formula, symmetry, system, functional, remark, result
Au₂CoCuSn₂, Immm, -, PBEsol+DMFT, not the ground state, linear specific heat coefficient γ 17.196 mJ/(mol K²)
amorphous Si79Al21 oxynitride with 13% N, -, -, r2SCAN+rVV10, a learned potential made the glass; the cells have voids, phonon entropy S_ph (T = 300 K) 1.59 k_B per atom; phonon zero-point energy 103 meV atom⁻¹
AsCoPt₅, P4/mmm, -, DFT-r2SCAN, -, E_above_hull 15 meV atom⁻¹; E_coh per atom 5.34 eV per atom; DOS at the Fermi level 0.42 per eV per atom; γ_bare 7.00 mJ/(mol K²); calculated density 16.91 g/cm3; formation energy with SOC -0.162 eV per atom
Eu₄Ir, I4₁/amd, -, DFT-r2SCAN, -, E_above_hull 0.0 meV atom⁻¹; E_coh per atom 3.48 eV per atom; DOS at the Fermi level 0.90 per eV per atom; γ_bare 10.60 mJ/(mol K²); calculated density 7.67 g/cm3; formation energy with SOC -0.300 eV per atom
Ti(CO3)2, P21/c, -, "a learned potential, harmonic, at constant volume, without any electrons' part, on a structure that the potential relaxed and DFT didn't", -, "constant-volume heat capacity C_V at 298 K (MLIP, harmonic approximation) 130.5 J/(mol K)"
Sc8CoAg2, Cm, -, DFT-r2SCAN, -, E_above_hull 91 meV atom⁻¹; E_coh per atom 3.96 eV per atom; DOS at the Fermi level 0.71 per eV per atom; γ_bare 18.4 mJ/(mol K²); calculated density 4.39 g/cm3
Hf2Ru6C, Fm-3m, -, DFT-r2SCAN, -, E_above_hull 66 meV atom⁻¹; E_coh per atom 6.82 eV per atom; DOS at the Fermi level 0.71 per eV per atom; γ_bare 15.12 mJ/(mol K²); calculated density 12.82 g/cm3; formation energy with SOC -0.368 eV per atom
CsLa2Cl8, Cmmm, -, r2SCAN+rVV10, -, E_above_hull 38 meV atom⁻¹; E_coh per atom 4.31 eV per atom; DOS at the Fermi level 0.04 per eV per atom; γ_bare 1.2 mJ/(mol K²); calculated density 3.51 g/cm3
Na4Mg(SCN)6, P-31c, -, DFT-r2SCAN, -, phonon entropy at 50 K 78 J/(mol K); phonon entropy at 100 K 221 J/(mol K); phonon entropy at 200 K 448 J/(mol K); phonon entropy at 298 K 612 J/(mol K); phonon entropy at 600 K 941 J/(mol K); phonon entropy at 1000 K 1208 J/(mol K)
RuSnY, Pnma, -, DFT-r2SCAN, -, E_above_hull 62 meV atom⁻¹; E_coh per atom 5.12 eV per atom; DOS at the Fermi level 0.61 per eV per atom; γ_bare 4.35 mJ/(mol K²); calculated density 8.10 g/cm3; formation energy with SOC -0.561 eV per atom
B₂Co₂Y, I4/mmm, -, DFT-r2SCAN, -, heat capacity at 50 K and constant volume 11.5 J/(mol K); heat capacity at 100 K and constant volume 39.0 J/(mol K); heat capacity at 200 K and constant volume 76.5 J/(mol K); heat capacity at 298 K and constant volume 96.5 J/(mol K); heat capacity at 600 K and constant volume 116.0 J/(mol K); heat capacity at 1000 K and constant volume 121.5 J/(mol K)
CoCu₂, C2/m, in the IrCu₂ lattice, PBEsol+DMFT, -, linear specific heat coefficient γ 80.79 mJ/(mol K²)
AgBaGeMg₂, I4mm, -, DFT-r2SCAN, -, E_above_hull 62 meV atom⁻¹; E_coh per atom 2.85 eV per atom; DOS at the Fermi level 0.41 per eV per atom; γ_bare 4.85 mJ/(mol K²); calculated density 4.76 g/cm3
SbVZr, -, "(100) surface slab, with a thickness of about 8 Å, orientation given in the ordered crystal's own axes", PBEsol+DMFT, -, linear specific heat coefficient γ 6.048 mJ/(mol K²)
Al₄Ga₂PtY, P4/mmm, -, DFT-r2SCAN, -, E_above_hull 0.0 meV atom⁻¹; E_coh per atom 4.44 eV per atom; DOS at the Fermi level 0.18 per eV per atom; γ_bare 3.44 mJ/(mol K²); calculated density 6.07 g/cm3; formation energy with SOC -0.710 eV per atom
Pd₄PtY, C2/m, -, DFT-r2SCAN, -, E_above_hull 30 meV atom⁻¹; E_coh per atom 4.97 eV per atom; DOS at the Fermi level 0.41 per eV per atom; γ_bare 5.82 mJ/(mol K²); calculated density 11.91 g/cm3; formation energy with SOC -0.595 eV per atom
AuMoTi₂, P4/mmm, -, PBEsol+DMFT at 600 K with a fixed double counting, -, magnetic-ion contribution to the states at the poorer edge of the DMFT gap (0 if there is no gap or a wide band sets it) 0.00 %; electronic heat capacity coefficient by DMFT 8.88 mJ/(mol K²)
full-Heusler GaHfPd₂, -, -, DFT-r2SCAN, -, E_above_hull 36 meV atom⁻¹; E_coh per atom 5.09 eV per atom; DOS at the Fermi level 0.53 per eV per atom; γ_bare 5.04 mJ/(mol K²); calculated density 11.82 g/cm3; formation energy with SOC -0.740 eV per atom
CuPPd, F-43m, -, DFT-r2SCAN, -, E_above_hull 101 meV atom⁻¹; E_coh per atom 4.03 eV per atom; DOS at the Fermi level 0.48 per eV per atom; γ_bare 3.39 mJ/(mol K²); calculated density 7.67 g/cm3
SiO₁.₈₅₄N₀.₀₉₈ glass, -, -, r2SCAN+rVV10, a learned potential made the glass; the cells have voids, phonon entropy S_ph (T = 300 K) 1.61 k_B per atom; phonon zero-point energy 106 meV atom⁻¹
ZrNb2WC4, R3m, -, PBEsol+DMFT, -, linear specific heat coefficient γ 6.272 mJ/(mol K²)
YMn6Si6, P6/mmm, -, DFT-r2SCAN, -, E_above_hull 45 meV atom⁻¹; E_coh per atom 4.36 eV per atom; DOS at the Fermi level 0.21 per eV per atom; γ_bare 6.4 mJ/(mol K²); calculated density 5.59 g/cm3
Br₈NpTl₂, C2/m, -, r2SCAN+rVV10, -, E_above_hull 105 meV atom⁻¹; E_coh per atom 2.98 eV per atom; DOS at the Fermi level 0.31 per eV per atom; γ_bare 7.9 mJ/(mol K²); calculated density 5.65 g/cm3; formation energy with SOC -1.008 eV per atom
Ir2P, Fm-3m, -, DFT-r2SCAN, -, heat capacity at 50 K and constant volume 18.6 J/(mol K); heat capacity at 100 K and constant volume 40.8 J/(mol K); heat capacity at 200 K and constant volume 60.9 J/(mol K); heat capacity at 298 K and constant volume 67.8 J/(mol K); heat capacity at 600 K and constant volume 72.9 J/(mol K); heat capacity at 1000 K and constant volume 74.1 J/(mol K)